r2SCAN with HSE06 band edges run on V3LaO9 (P21/m), Zr at the La position (Zr_{La}) finished: ZPL position for hole capture by a center of charge 0 = 2.67 eV, Franck–Condon relaxation energy on hole trapping by the 0 charge state = 0.80 eV, mean phonon energy Eph for capture of a hole by the 0 charge state = 76 meV, classical hole capture barrier (q = 0) = 1.09 eV, emission maximum assuming radiative hole capture by a center of charge 0 = 1.87 eV, full width at half maximum of the emission band at 300 K for hole capture at charge 0 = 0.61 eV
r2SCAN with HSE06 band edges run on MgAs2 (I4122), C at the As position (C_{As}) finished: ZPL of the conduction-band-to-defect transition (initial charge state 0) = 0.94 eV, Franck–Condon shift for electron capture at charge 0 = 0.32 eV, average phonon energy for electron capture in charge state 0 = 42 meV, lower limit of the Huang-Rhys parameter for electron capture at q = 0 = 7.6, classical electron capture barrier for charge state 0 = 0.30 eV, PL peak position for radiative electron capture by the 0 charge state = 0.62 eV
r2SCAN with HSE06 band edges run on MoIn6O12 (R-3), Mo vacancy defect (v_{Mo}) finished: ZPL position for hole capture by a center of charge -2 = 2.11 eV, Franck–Condon relaxation energy on hole trapping by the -2 charge state = 0.83 eV, mean phonon energy Eph for capture of a hole by the -2 charge state = 53 meV, lower-bound Huang-Rhys factor for capture of a hole by the defect with charge -2 = 15.5, classical hole capture barrier (q = -2) = 0.50 eV, emission maximum assuming radiative hole capture by a center of charge -2 = 1.29 eV
r2SCAN with HSE06 band edges run on Hf3O3N2 (Cm), C at the N position (C_{N}), 2a position with (x, y, z) = (0.62, 0, 0.69) (remark: further charges may be stable) finished: ZPL of the conduction-band-to-defect transition (initial charge state 0) = 3.11 eV, Franck–Condon shift for electron capture at charge 0 = 0.75 eV, average phonon energy for electron capture in charge state 0 = 54 meV, lower limit of the Huang-Rhys parameter for electron capture at q = 0 = 14.0, PL peak position for radiative electron capture by the 0 charge state = 2.36 eV
r2SCAN with HSE06 band edges run on sillimanite (Al2SiO5), interstitial Al (Al_{i}) (remark: further charges may be stable) finished: ZPL position for hole capture by a center of charge +2 = 4.51 eV, Franck–Condon relaxation energy on hole trapping by the +2 charge state = 2.02 eV, mean phonon energy Eph for capture of a hole by the +2 charge state = 68 meV, lower-bound Huang-Rhys factor for capture of a hole by the defect with charge +2 = 29.9, classical hole capture barrier (q = +2) = 0.77 eV, emission maximum assuming radiative hole capture by a center of charge +2 = 2.49 eV
r2SCAN with HSE06 band edges run on HfBaF6 (Cmme), interstitial Hf (Hf_{i}) (remark: further charges may be stable) finished: ZPL position for hole capture by a center of charge +3 = 5.62 eV, Franck–Condon relaxation energy on hole trapping by the +3 charge state = 1.82 eV, mean phonon energy Eph for capture of a hole by the +3 charge state = 49 meV, lower-bound Huang-Rhys factor for capture of a hole by the defect with charge +3 = 37.1, classical hole capture barrier (q = +3) = 1.98 eV, emission maximum assuming radiative hole capture by a center of charge +3 = 3.80 eV
r2SCAN with HSE06 band edges run on Mg3SrSiN4 (I41/a), P at the Si position (P_{Si}) finished: ZPL position for hole capture by a center of charge 0 = 3.42 eV, Franck–Condon relaxation energy on hole trapping by the 0 charge state = 1.01 eV, mean phonon energy Eph for capture of a hole by the 0 charge state = 62 meV, lower-bound Huang-Rhys factor for capture of a hole by the defect with charge 0 = 16.3, emission maximum assuming radiative hole capture by a center of charge 0 = 2.41 eV
r2SCAN with HSE06 band edges run on ZrSr2O4 (Pbam), Sr vacancy defect (v_{Sr}) finished: ZPL of the conduction-band-to-defect transition (initial charge state -1) = 3.95 eV, Franck–Condon shift for electron capture at charge -1 = 1.35 eV, average phonon energy for electron capture in charge state -1 = 44 meV, lower limit of the Huang-Rhys parameter for electron capture at q = -1 = 30.6, classical electron capture barrier for charge state -1 = 1.26 eV, PL peak position for radiative electron capture by the -1 charge state = 2.60 eV
r2SCAN with HSE06 band edges run on Ba3As2O8 (R-3m), Ba vacancy defect (v_{Ba}), multiplicity 6, Wyckoff letter c, fractional position 0, 0, 0.21 finished: ZPL of the conduction-band-to-defect transition (initial charge state -1) = 4.60 eV, Franck–Condon shift for electron capture at charge -1 = 1.44 eV, average phonon energy for electron capture in charge state -1 = 57 meV, lower limit of the Huang-Rhys parameter for electron capture at q = -1 = 25.2, classical electron capture barrier for charge state -1 = 1.72 eV, PL peak position for radiative electron capture by the -1 charge state = 3.15 eV
r2SCAN with HSE06 band edges run on TiZrPb2O6 (P4mm), Al at the Zr position (Al_{Zr}) finished: ZPL of the conduction-band-to-defect transition (initial charge state 0) = 3.16 eV, Franck–Condon shift for electron capture at charge 0 = 0.98 eV, average phonon energy for electron capture in charge state 0 = 41 meV, lower limit of the Huang-Rhys parameter for electron capture at q = 0 = 23.8, classical electron capture barrier for charge state 0 = 1.21 eV, PL peak position for radiative electron capture by the 0 charge state = 2.18 eV
r2SCAN with HSE06 band edges run on Na5Pr4Si4O16F (I-4), S on F's site (remark: further charges may be stable) finished: ZPL of the conduction-band-to-defect transition (initial charge state 0) = 4.05 eV, Franck–Condon shift for electron capture at charge 0 = 1.42 eV, average phonon energy for electron capture in charge state 0 = 50 meV, lower limit of the Huang-Rhys parameter for electron capture at q = 0 = 28.6, classical electron capture barrier for charge state 0 = 1.22 eV, PL peak position for radiative electron capture by the 0 charge state = 2.63 eV
r2SCAN with HSE06 band edges run on YRbO2 (R-3m), Mg at the Y position (Mg_{Y}) finished: ZPL of the conduction-band-to-defect transition (initial charge state 0) = 3.91 eV, Franck–Condon shift for electron capture at charge 0 = 1.24 eV, average phonon energy for electron capture in charge state 0 = 46 meV, lower limit of the Huang-Rhys parameter for electron capture at q = 0 = 27.0, classical electron capture barrier for charge state 0 = 1.43 eV, PL peak position for radiative electron capture by the 0 charge state = 2.66 eV
r2SCAN with HSE06 band edges run on Al7Sr6O16F (I-42d), N at the O position (N_{O}), 16e site (0.04, 0.2, 0.73) finished: ZPL position for hole capture by a center of charge -1 = 2.75 eV, Franck–Condon relaxation energy on hole trapping by the -1 charge state = 1.20 eV, mean phonon energy Eph for capture of a hole by the -1 charge state = 66 meV, lower-bound Huang-Rhys factor for capture of a hole by the defect with charge -1 = 18.1, classical hole capture barrier (q = -1) = 0.50 eV, emission maximum assuming radiative hole capture by a center of charge -1 = 1.55 eV
HSE06 run on rhombohedral YOF (R-3m), Fe in an interstitial position (Fe_{i}) (remark: further charges may be stable) finished: ZPL of the conduction-band-to-defect transition (initial charge state +2) = 3.71 eV, Franck–Condon shift for electron capture at charge +2 = 1.14 eV, average phonon energy for electron capture in charge state +2 = 56 meV, lower limit of the Huang-Rhys parameter for electron capture at q = +2 = 20.5, classical electron capture barrier for charge state +2 = 1.44 eV, PL peak position for radiative electron capture by the +2 charge state = 2.56 eV
r2SCAN with HSE06 band edges run on olivine Mg2GeO4, interstitial Mg (Mg_{i}) (remark: further charges may be stable) finished: ZPL position for hole capture by a center of charge +1 = 4.42 eV, Franck–Condon relaxation energy on hole trapping by the +1 charge state = 1.71 eV, emission maximum assuming radiative hole capture by a center of charge +1 = 2.71 eV, full width at half maximum of the emission band at 300 K for hole capture at charge +1 = 0.85 eV
r2SCAN with HSE06 band edges run on Sn3O4 (P42/mbc), O vacancy defect (v_{O}), 8g site at (0.33, 0.83, 0.25) finished: ZPL of the conduction-band-to-defect transition (initial charge state +1) = 1.69 eV, Franck–Condon shift for electron capture at charge +1 = 0.79 eV, average phonon energy for electron capture in charge state +1 = 35 meV, lower limit of the Huang-Rhys parameter for electron capture at q = +1 = 23.0, classical electron capture barrier for charge state +1 = 0.25 eV, PL peak position for radiative electron capture by the +1 charge state = 0.89 eV
r2SCAN with HSE06 band edges run on ZnHgS2 (P-4m2), S antisite on the Hg site (S_{Hg}) finished: ZPL of the conduction-band-to-defect transition (initial charge state +1) = 1.06 eV, Franck–Condon shift for electron capture at charge +1 = 0.30 eV, average phonon energy for electron capture in charge state +1 = 25 meV, classical electron capture barrier for charge state +1 = 0.48 eV, PL peak position for radiative electron capture by the +1 charge state = 0.76 eV, luminescence band width at 300 K for capture of an electron by the defect with charge +1 = 0.31 eV
r2SCAN with HSE06 band edges run on GaZnBaF7 (P21/c), O at the F position (O_{F}), 4e site (0.02, 0.52, 0.73) finished: ZPL of the conduction-band-to-defect transition (initial charge state 0) = 4.26 eV, Franck–Condon shift for electron capture at charge 0 = 1.91 eV, average phonon energy for electron capture in charge state 0 = 42 meV, lower limit of the Huang-Rhys parameter for electron capture at q = 0 = 45.4, PL peak position for radiative electron capture by the 0 charge state = 2.35 eV
r2SCAN with HSE06 band edges run on LaV2O9I (Pbcm), La antisite on the vanadium site (La_{V}), multiplicity 4, Wyckoff letter c, fractional position 0.47, 0.25, 0 finished: ZPL of the conduction-band-to-defect transition (initial charge state -1) = 2.27 eV, Franck–Condon shift for electron capture at charge -1 = 0.58 eV, average phonon energy for electron capture in charge state -1 = 60 meV, lower limit of the Huang-Rhys parameter for electron capture at q = -1 = 9.7, classical electron capture barrier for charge state -1 = 1.24 eV, PL peak position for radiative electron capture by the -1 charge state = 1.69 eV
r2SCAN with HSE06 band edges run on SnPt2Ti2Si (Pm), C at the Si position (C_{Si}), 1a position with (x, y, z) = (0.25, 0, 0.24) finished: ZPL position for hole capture by a center of charge -2 = 0.80 eV, Franck–Condon relaxation energy on hole trapping by the -2 charge state = 0.09 eV, emission maximum assuming radiative hole capture by a center of charge -2 = 0.71 eV, full width at half maximum of the emission band at 300 K for hole capture at charge -2 = 0.16 eV
r2SCAN with HSE06 band edges run on WCaO4 (I41/a), interstitial Ca (Ca_{i}) (remark: further charges may be stable) finished: ZPL position for hole capture by a center of charge +1 = 3.86 eV, Franck–Condon relaxation energy on hole trapping by the +1 charge state = 0.90 eV, emission maximum assuming radiative hole capture by a center of charge +1 = 2.96 eV, full width at half maximum of the emission band at 300 K for hole capture at charge +1 = 0.66 eV
r2SCAN+rVV10 with HSE06 band edges run on BaP4Te2 (Pnma), Te vacancy defect (v_{Te}), multiplicity 4, Wyckoff letter c, fractional position 0.44, 0.25, 0.44 finished: ZPL position for hole capture by a center of charge -2 = 1.24 eV, Franck–Condon relaxation energy on hole trapping by the -2 charge state = 0.49 eV, mean phonon energy Eph for capture of a hole by the -2 charge state = 17 meV, lower-bound Huang-Rhys factor for capture of a hole by the defect with charge -2 = 29.1, classical hole capture barrier (q = -2) = 0.29 eV, emission maximum assuming radiative hole capture by a center of charge -2 = 0.75 eV
DD-RSH-CAM run on tetragonal TiBaO3 (P4mm), Hf at the Ba position (Hf_{Ba}) (remark: further charges may be stable; By its imaginary polar vibration the perfect crystal would distort at 0 K, and these numbers are for the undistorted form) finished: ZPL position for hole capture by a center of charge +1 = 3.36 eV, Franck–Condon relaxation energy on hole trapping by the +1 charge state = 1.24 eV, mean phonon energy Eph for capture of a hole by the +1 charge state = 79 meV, lower-bound Huang-Rhys factor for capture of a hole by the defect with charge +1 = 15.7
r2SCAN with HSE06 band edges run on ZnMg4O5 (C2/m), interstitial Zn (Zn_{i}) (remark: further charges may be stable) finished: ZPL position for hole capture by a center of charge +1 = 3.84 eV, Franck–Condon relaxation energy on hole trapping by the +1 charge state = 1.23 eV, mean phonon energy Eph for capture of a hole by the +1 charge state = 71 meV, lower-bound Huang-Rhys factor for capture of a hole by the defect with charge +1 = 17.2, classical hole capture barrier (q = +1) = 1.39 eV, emission maximum assuming radiative hole capture by a center of charge +1 = 2.61 eV